Simulation summary

Q: What does DFT-PBEsol give for In3 Ru1 (P4₂/mnm, tetragonal)?
A: The volume of the conventional unit cell (16 atoms) is 352.5 Å³.

Task: estimate the DFT-PBE result for Er3V2B10 (P6/mmm).
Answer: volume of the conventional unit cell 149.1 Å³ and number of formula units Z 1

Q: What does DFT-PBE give for Ca1 Cs2 F4 (I4/mmm, tetragonal)?
A: The volume of the conventional unit cell (Z = 2) is 313.6 Å³ and the volume per atom is 22.40 Å³.

Task: estimate the DFT-HSE06 result for Pb15 Rh1 S32 (P1, triclinic).
Answer: volume of the conventional unit cell 1148 Å³ and number of atoms in the cell 48

Q: What does r²SCAN+rVV10 give for As1 Cd1 K4 P1 (R3m, rhombohedral)?
A: The volume of the conventional unit cell (hexagonal axes, Z = 3) is 766.6 Å³ and the volume per atom is 36.50 Å³.

Q: What does DFT-PBEsol give for Cu2 In1 Sb1 (P6̄m2, hexagonal)?
A: The volume of the conventional unit cell is 73.20 Å³ and the number of atoms in the cell is 4.

Q: What does r²SCAN+rVV10 give for Cd2 Li5 Sr3 (P4/mbm, tetragonal)?
A: The volume of the conventional unit cell (Z = 2) is 595.8 Å³ and the volume per atom is 29.79 Å³.

Task: estimate the DFT-r2SCAN result for Al2 Ca1 Ga4 (I4/mmm, tetragonal).
Answer: volume of the conventional unit cell 261.1 Å³ and number of atoms in the cell 14

Q: What does rVV10 give for copper?
A: The volume of the conventional unit cell is 48.81 Å³ and the number of atoms in the cell is 4.

Task: estimate the DFT-PBEsol result for Zr6C5N (P-31m).
Answer: volume of the conventional unit cell 150.7 Å³, number of atoms in the cell 12 and volume per atom 12.56 Å³

Task: estimate the DFT-r2SCAN result for Ag1 Hg2 Mg1 Te4 (Ama2, orthorhombic).
Answer: volume of the conventional unit cell 1085 Å³, number of formula units Z 4 and volume per atom 33.91 Å³

Q: What does EAM (force field) give for AuAg2 (Immm)?
A: The volume of the conventional unit cell is 100.6 Å³ and the number of formula units Z is 2.

Task: estimate the DFT-PBE result for aluminium arsenide.
Answer: volume of the conventional unit cell (Z = 4) 188.4 Å³

Task: estimate the DFT-PBEsol result for magnesium telluride (F4̄3m, cubic).
Answer: volume of the conventional unit cell (Z = 4) 266.6 Å³

Task: estimate the DFT-r2SCAN result for In2Ga2As2PSb (Cmm2).
Answer: volume of the conventional unit cell 421.8 Å³ and number of formula units Z 2

Task: estimate the DFT-r2SCAN result for copper silver sulfide (P6₃/mmc, hexagonal).
Answer: volume of the conventional unit cell (6 atoms) 99.06 Å³ and volume per atom 16.51 Å³

Q: What does DFT-PBEsol give for Na1 Nb1 Se2 (P6̄m2, hexagonal)?
A: The volume of the conventional unit cell (Z = 1) is 80.20 Å³.

Task: estimate the rVV10 result for ordered GaSe₀.₅S₀.₅ (P2/m, monoclinic).
Answer: volume of the conventional unit cell (8 atoms) 193.2 Å³

Task: estimate the WC result for Mo1 O5 W1 (I4mm, tetragonal).
Answer: volume of the conventional unit cell (14 atoms) 245.8 Å³

Q: What does DFT-r2SCAN give for Co1 La8 Ru2 (C2/m, monoclinic)?
A: The volume of the conventional unit cell (22 atoms) is 703.1 Å³.

Q: What does DFT-HSE06 give for TiGaCl6 (R-3)?
A: The volume of the conventional unit cell (hexagonal axes, 24 atoms) is 542.4 Å³.

Task: estimate the PBE+D3(BJ) result for S8 Sn1 Ti3 (P3̄m1, trigonal).
Answer: volume of the conventional unit cell 231.4 Å³ and number of formula units Z 1

Task: estimate the GFN1-xTB (tight binding) result for PtS (P42/mmc) (remark: doubtful: it relaxed to a cell whose proportions differ from the given one's by over 8%).
Answer: volume of the conventional unit cell 74.54 Å³, number of atoms in the cell 4 and volume per atom 18.64 Å³

Task: estimate the vdW-DF3-opt2 result for lithium fluoride (I4/mmm, tetragonal).
Answer: volume of the conventional unit cell 83.67 Å³, number of atoms in the cell 8 and volume per atom 10.46 Å³